Compound & Space group & Functional & Theoretical direct band gap deformation potential ∂Eg,dir/∂ln V [eV] & Bulk modulus −V(∂P/∂V) [GPa] \\
\hline
YBiO2Se & P21/m & r²SCAN & -0.28 & 86.3 \\
SrAu2(SO4)4 & C2/m & r²SCAN & -0.12 & 17.0 \\